Simulation summary

Ir$_2$RuScB (space group P4/mmm) by r²SCAN → unit cell volume 69.05 Å³, number of formula units Z 1
Co2Ag3Ru (space group P2/m) by GGA-PBEsol → unit cell volume 84.96 Å³, number of formula units Z 1
Sr$_2$Si$_2$S$_3$O$_3$ (space group Fmmm) by GGA-PBEsol → unit-cell volume (Z = 4) 583.9 Å³
AuKC$_2$ (space group P4$_2$/mmc) by optB88-vdW → cell volume V 196.7 Å³, number of atoms in the cell 8, volume per atom 24.59 Å³
MgAuCsTe$_2$ (space group Cmme) by GGA-PBEsol → volume of the unit cell 687.8 Å³, number of atoms in the cell 20
In$_3$Ni$_4$Ca$_2$ (space group Cmce) by r²SCAN → unit cell volume (Z = 4) 656.3 Å³
Ag$_2$Pd$_4$Ca (space group I4/mmm) by r²SCAN → volume of the unit cell (Z = 2) 247.8 Å³
MnMgO$_2$ (space group I4$_1$/amd) by r2SCAN+U → unit cell volume 162.9 Å³, number of formula units Z 4
Sn$_3$SiO$_5$ (space group Pnma) by r2SCAN+rVV10 → cell volume V (Z = 4) 603.7 Å³
β-Ga$_2$Se$_3$ by r²SCAN → unit cell volume (Z = 4) 503.7 Å³
Rb3ErBi2S6 (space group C2/m) by r2SCAN+rVV10 → unit-cell volume 664.3 Å³, number of atoms in the cell 24
c-Zr3N4 (space group I-43d) by r2SCAN+rVV10 → conventional cell volume 308.8 Å³, number of formula units Z 4
SnCuOF$_7$ (space group P1) by r2SCAN+rVV10 → unit cell volume (40 atoms) 484.8 Å³, volume per atom 12.12 Å³
ScGeSbTe4 (space group I-4m2) by GGA-PBEsol → unit cell volume (14 atoms) 412.2 Å³
CuTeF$_6$ (space group Fm$\bar{3}$m) by r2SCAN+D3(BJ) → unit-cell volume 533.4 Å³, number of atoms in the cell 32, volume per atom 16.67 Å³
RuScCaH$_6$ (space group F$\bar{4}$3m) by r²SCAN → unit cell volume 334.1 Å³, number of formula units Z 4, volume per atom 9.280 Å³
chalcopyrite AgTlSe$_2$ by r2SCAN+rVV10 → unit cell volume (16 atoms) 459.4 Å³, volume per atom 28.71 Å³
ZrAgRbCl$_6$ (space group P$\bar{3}$1c) by r2SCAN+rVV10 → unit cell volume 554.0 Å³, number of formula units Z 2, volume per atom 30.78 Å³
Pd5PtGe3 (space group Amm2) by r²SCAN → unit cell volume 273.4 Å³, number of formula units Z 2
NiNaO$_2$ (space group Pmmn) by r2SCAN+U → cell volume (8 atoms) 79.28 Å³, volume per atom 9.910 Å³
Sn$_2$Zn$_2$P$_3$As (space group C2) by GGA-PBEsol → conventional cell volume 366.6 Å³, number of formula units Z 2
In$_6$P$_5$As (space group P$\bar{4}$m2) by SevenNet-0 (machine-learned potential) → unit cell volume 322.4 Å³, number of formula units Z 1
MgCu2Zn2O5 (space group R3m) by MACE-MPA-0 (machine-learned potential) → volume of the unit cell (hexagonal axes, Z = 3) 364.6 Å³
rock-salt BaO (space group Fm-3m) by GGA-PBE → unit cell volume (Z = 4) 172.8 Å³